{"formula": "TaTiWC3", "sg": "I4mm", "xc": "PET-OMAD-S (machine-learned potential)", "lowest optical phonon at the zone centre (negative if imaginary) [cm⁻¹]": 103.7}
{"formula": "RbN2", "sg": "I4/mmm", "xc": "PBEsol", "lowest optical phonon at the zone centre (negative if imaginary) [cm⁻¹]": 165.1}
{"formula": "Ti3Mo", "sg": "Fm-3m", "xc": "MACE-MPA-0 (machine-learned potential)", "lowest optical phonon at the zone centre (negative if imaginary) [cm⁻¹]": 131.2}
{"formula": "rutile SnO2", "sg": "P42/mnm", "case": "-1.5% biaxial strain in the (001) plane", "xc": "PBEsol", "lowest optical phonon at the zone centre (negative if imaginary) [cm⁻¹]": 85.36, "mean lattice thermal conductivity at 300 K [W/(m K)]": 36.30, "lattice thermal conductivity across the c axis at 300 K [W/(m K)]": 31.94, "lattice thermal conductivity along the c axis at 300 K [W/(m K)]": 45.00, "mean lattice thermal conductivity at 300 K with a single isotope of each element [W/(m K)]": 38.03, "expt.": "unstrained SnO2 (P42/mnm): thermal conductivity 0.29 W/(cm K); unstrained SnO2 (rutile, P42/mnm): thermal conductivity 55 W/(m K) (in the basal plane); unstrained SnO2 (tetragonal, P42/mnm): thermal conductivity 51.4 W/(m K) (single crystal, along c, 298 K, laser flash)"}
{"formula": "CuNiAl3", "sg": "P3m1", "xc": "PBEsol", "lowest optical phonon at the zone centre (negative if imaginary) [cm⁻¹]": 166.5, "resistivity from phonons at 300 K (in the basal plane) [μΩ cm]": 4.514, "resistivity from phonons at 300 K (along c) [μΩ cm]": 6.051, "electron-phonon coupling constant λ": 0.147, "electrons' mean free path at 300 K [nm]": 30.43}
{"formula": "TaLuS2", "sg": "P-6m2", "xc": "PBEsol", "lowest optical phonon at the zone centre (negative if imaginary) [cm⁻¹]": -40.72}
{"formula": "hexagonal nickel monoselenide", "sg": "P63/mmc", "xc": "SevenNet-l3i5 (machine-learned potential)", "lowest optical phonon at the zone centre (negative if imaginary) [cm⁻¹]": 72.97}
{"formula": "SbGaNAs", "sg": "Pmm2", "xc": "MACE-MPA-0 (machine-learned potential)", "remark": "doubtful: it relaxed to a cell whose proportions differ from the given one's by over 8%", "lowest optical phonon at the zone centre (negative if imaginary) [cm⁻¹]": -99.54}
{"formula": "TaWC", "sg": "P3m1", "case": "lattice parameters set to TaNbC values", "xc": "PET-OMAD-S (machine-learned potential)", "lowest optical phonon at the zone centre (negative if imaginary) [cm⁻¹]": 103.1}
{"formula": "MgGeN2 (magnesium germanium nitride)", "sg": "R-3m", "xc": "PET-MAD-S 1.6+D3(BJ) (machine-learned potential)", "lowest optical phonon at the zone centre (negative if imaginary) [cm⁻¹]": 230.8}
{"formula": "AuAg2Sb", "sg": "P3m1", "xc": "PBEsol", "lowest optical phonon at the zone centre (negative if imaginary) [cm⁻¹]": 23.75}
{"formula": "GaInN2", "sg": "I-42d", "xc": "PBEsol", "lowest optical phonon at the zone centre (negative if imaginary) [cm⁻¹]": 137.6, "mean lattice thermal conductivity at 300 K [W/(m K)]": 58.51, "lattice thermal conductivity across the c axis at 300 K [W/(m K)]": 58.78, "lattice thermal conductivity along the c axis at 300 K [W/(m K)]": 57.96, "mean lattice thermal conductivity at 300 K with a single isotope of each element [W/(m K)]": 61.33}
{"formula": "RhIrAl2", "sg": "P4/mmm", "xc": "PBEsol", "lowest optical phonon at the zone centre (negative if imaginary) [cm⁻¹]": 124.4, "resistivity from phonons at 300 K (in the basal plane) [μΩ cm]": 5.479, "resistivity from phonons at 300 K (along c) [μΩ cm]": 5.797, "electron-phonon coupling constant λ": 0.155, "electrons' mean free path at 300 K [nm]": 57.17}
{"formula": "Ta2NbN3", "sg": "R32", "case": "(0001) plane strained biaxially by +2.4%", "xc": "PBEsol", "lowest optical phonon at the zone centre (negative if imaginary) [cm⁻¹]": 200.1}
{"formula": "MgCd2Te3", "sg": "I-4m2", "xc": "PBEsol", "lowest optical phonon at the zone centre (negative if imaginary) [cm⁻¹]": 34.81, "mean lattice thermal conductivity at 300 K [W/(m K)]": 4.470, "lattice thermal conductivity across the c axis at 300 K [W/(m K)]": 4.871, "mean lattice thermal conductivity at 300 K with a single isotope of each element [W/(m K)]": 4.547}
{"formula": "vacancy-ordered double perovskite Rb2SnCl6", "sg": "Fm-3m", "xc": "PBEsol", "lowest optical phonon at the zone centre (negative if imaginary) [cm⁻¹]": 22.13}